| formula | space group | system | theory | remark | result |
|---|---|---|---|---|---|
| Rb2SrCl4 | Pbam, No. 55 | - | r2SCAN+rVV10 | - | calculated band gap 5.5 eV |
| AuSbF6 | Fm-3m, No. 225 | - | r2SCAN meta-GGA | - | rate of change of the band gap with pressure -143 meV/GPa; calculated V(dE_g/dV) 4.58 eV; calculated direct-gap volume deformation potential a_V 4.57 eV; modulus of hydrostatic compression 32.1 GPa |
| BaInGaF6 | P3m1 | - | r2SCAN with spin–orbit coupling | - | valence-band spin splitting 2 meV; SOC-induced conduction-band spin splitting 0.00 meV |
| Zr4GeAs7 | Pm, No. 6 | - | r2SCAN meta-GGA | - | shear modulus G 77.2 GPa; modulus of elasticity 190 GPa; ν 0.23; mass density 6.96 g/cm³; modulus of hydrostatic compression 117 GPa; universal elastic anisotropy index 0.16 |
| PtS2 | R-3m, No. 166 | two-dimensional structure, 3L | TASK | - | m_h* (harmonic average over directions) 0.880 m_0 |
| Li3FeIrO5 | P-1, No. 2 | - | r2SCAN+U shifted to the HSE06 gap | - | index of refraction at 589 nm for light polarized 36° from the c-axis 1.92; n(589 nm) at 24° from the b axis 2.04; 589 nm refractive index along an indicatrix axis inclined at 5° to a 2.23 |
| Zn3(AsO4)2 | P21/c, No. 14 | Li_{Zn} center, Wyckoff position 4e (0.02, 0.14, 0.61), at the chemical potential limit most favorable to the defect | r2SCAN with HSE06 band edges | further charges may be stable | defect formation enthalpy with the Fermi energy at midgap 0.94 eV |
| Hf2NiCu3 | P4mm, No. 99 | - | r2SCAN meta-GGA | - | principal component of the electric field gradient at the nickel site -1.36 ×10²¹ V/m²; nickel electric field gradient (EFG) asymmetry parameter 0.00; magnitude of e²qQ/h at the Ni site 5.34 MHz; position of the highest-frequency peak in the nickel NQR spectrum 2.67 MHz |
| Rb6ThF12 | R-3, No. 148 | - | r2SCAN meta-GGA | - | total spin magnetization with SOC 2.00 μB per formula unit |
| SrIn2S4 | Fddd | S vacancy, site 32h at 0.0 0.09 0.5 | HSE06 hybrid DFT | further charges may be stable | trap level E_t − E_v (0/2+) 1.63 eV; trap depth E_c − E_t (0/2+) 1.58 eV; acceptor ionization energy (-/0) 3.10 eV; trap depth E_c − E_t (-/0) 0.12 eV |
| Co3MnS4 | P-43m, No. 215 | - | r2SCAN meta-GGA | - | net spin moment 0.5 μ_B/atom |
| Ga6AlP7 | R3m, No. 160 | Te_{P} center (site 3 of 7), 1/21 substitution | WC | - | calculated largest eigenvalue gap in the neighborhood of the Fermi level 1.317 eV; calculated occupied-unoccupied gap 0.000 eV |